Simulation summary

compound	symmetry	system	method	result
lutetium(III) selenide	P-3m1, trigonal	-	HSE12	calculated smallest direct gap 3.825 eV; energy relative to the R-3c structure 51.71 meV/atom
Ca2O8Sn3	C2/m, monoclinic	uniaxially strained by +2% along [010], zero transverse strain	DD-r2SCANH	calculated smallest direct gap 5.840 eV
Ag2KO4V	I-42m, tetragonal	at 2.5 gigapascals	LDA	calculated smallest direct gap 0.959 eV
ScAsS2	P1	-	r2SCANh	calculated smallest direct gap 2.027 eV